Simulation summary

compound, symmetry, method, cell volume [Å³], number of formula units Z, volume per atom [Å³]
NbTaN₂, Imm2, PBE, 87.50, 2, 10.94